DFT results

ScPt2Cu [I4/mmm]
functional: vdW-DF-cx
cell volume V: 120.6 Å³
number of atoms in the cell: 8

petedunnite (CaZnSi2O6)
functional: rigid-ion Morse (force field)
volume of the conventional unit cell (40 atoms): 444.7 Å³

Cs2KRbAu4Se4 [Imm2]
functional: mBEEF
unit cell volume (24 atoms): 882.7 Å³
volume per atom: 36.78 Å³

Zn2In [P6_3/mmc]
functional: r2SCAN meta-GGA
conventional cell volume: 226.1 Å³
number of formula units Z: 4
volume per atom: 18.84 Å³

SnS2 [Pa-3]
functional: PET-OMat-S+D3(BJ) (machine-learned potential)
volume of the conventional unit cell: 252.5 Å³
number of atoms in the cell: 12

PtHgF6 [R-3]
functional: DFT-LDA
volume of the conventional unit cell (hexagonal axes): 315.5 Å³
number of formula units Z: 3

TaIrCo2 [P4/mmm]
functional: DFT-LDA
unit cell volume (4 atoms): 49.51 Å³
volume per atom: 12.38 Å³

Cu4Zn3 [Immm]
functional: DFT (PBEsol)
unit cell volume (Z = 2): 170.1 Å³
volume per atom: 12.15 Å³